Formula	Space group	Case	Method	Result
Rb2AgBiF6	P21/c	-	r²SCAN	mh* (⊥ ab plane) 0.75 m₀; hole effective mass along the b axis 1.6 m₀; m*h,a 1.6 m₀
Cu2HgGeTe2Se2	C2	Li on Hg's site, in the growth that favours it most	r²SCAN+rVV10 with HSE06 band edges	formation energy (charge 0, Fermi level at VBM) 0.42 eV; formation energy (charge -1, Fermi level at VBM) 0.48 eV
CoZn2MnSe4	P-42m	-	TM	largest atomic spin magnetic moment 4.138 Bohr magnetons
ScKS2	R-3m	-	r²SCAN	ω_max 375 cm⁻¹; frequency of the highest longitudinal optical (LO) mode at the Γ point 375 cm⁻¹; mean vibrational frequency 198 cm⁻¹; Debye characteristic temperature from the first moment of the phonon spectrum 379 K; largest phonon band gap 0 cm⁻¹; zero-point vibrational energy 36.7 meV atom⁻¹
CsAsOF4	P2_1/c	at a temperature of 300 K	r²SCAN	lattice thermal conductivity along the a axis within a single 100 nm grain 0.45 W/mK; κL along b in a single 100 nm grain 0.54 W/mK; lattice contribution to the thermal conductivity along c within one grain of size 100 nm 0.51 W/mK
ordered ZnSe0.25S0.75	R3m	n-type carriers	r²SCAN with spin–orbit coupling	thermopower at 600 K for a doping level of 1e+18 cm⁻³ -367 μV/K; thermopower at 600 K for a doping level of 1e+19 cm⁻³ -181 μV/K; thermopower at 600 K for a doping level of 1e+20 cm⁻³ -57 μV/K
Sc2TaIr9	P4/mmm	-	r²SCAN	formation energy from the elements -0.7 eV/atom
Al7Ag5La	Imm2	-	r²SCAN	bulk modulus B 98 GPa
InAgCs2Cl6 double perovskite	Fm-3m	-	r²SCAN+rVV10	energy separation between the two highest valence bands 0.00 eV
TaNb3AsBi3	Pmm2	[010] axis strained uniaxially by +2.4%	r²SCAN	a-axis length 3.653 Å; unit-cell parameter b 3.813 Å; c lattice constant 12.49 Å; density ρ 11.08 g/cm3; average nearest-neighbor distance ⟨dNN⟩ 2.787 Å; smallest first-neighbour distance of tantalum 2.847 Å
YHfP2	R-3m	-	r²SCAN	reflectivity for light of wavelength 450 nm 38 %; reflectivity for light of wavelength 550 nm 31 %; reflectivity for light of wavelength 633 nm 28 %; reflectivity for light of wavelength 650 nm 28 %
RuMnTaGe	F-43m	-	HSE06	high-frequency dielectric constant 19.7; optical index n 4.44; birefringence 0.000; reflectivity below the band gap 0.400; clamped-ion polarisability 11.3 Å³ per formula unit